Crystal, Functional, Remark, Static permittivity of the film's bulk crystal along the normal, Electronic permittivity of the film's bulk crystal along the normal
hexagonal Si3N4(10-10) on a hexagonal WC(10-11) substrate, r2SCAN+rVV10, this method missed its lab check, 7.77, 4.01
Pca21 HfO2(210) on monolayer WSe2, r2SCAN+rVV10, this method missed its lab check, 19.4, 4.71